Calculated properties

vanadia (V2O5) (P4/nmm); r2SCAN+U; density: 3.36 g/cm³; vs experiment: V2O5 (Pmmn): density = 3.4 g/cm³ (given as relative density)
cesium hexafluorohafnate (Cs2HfF6) (P-3m1); r2SCAN+rVV10; lowest optical vibration: 64 cm⁻¹; highest vibration at Γ, with the longitudinal shift: 586 cm⁻¹
Cu2Re3Se6 (C2/c); r²SCAN; density: 7.66 g/cm³; energy above competing phases: 39 meV/atom; cohesive energy: 4.49 eV/atom
O13Si7 (P21); r²SCAN; volume: 15.5 Å³/atom
CsTlSn2Po6 (P1); r²SCAN; energy of formation: -0.29 eV/atom
Se3Sn4Te (Pm); HSE06; calculated least direct gap: 1.05 eV
tin antimonide (SnSb) (P-3m1); r2SCAN+rVV10; share of sunlight that a flat surface absorbs: 14 %; plasmonic quality −ε1/ε2 at 633 nm: 1.77; reflectance at 633 nm: 86 %; transmittance of daylight through a film 10 nm thick: 14 %; contrast of the reflectance between polarisations at 633 nm: 0 points; mean ε2 of the transitions between bands from 800 to 2500 nm: 123.9
BiSnTe (P-3m1); r²SCAN; net moment: 0.00 μB/atom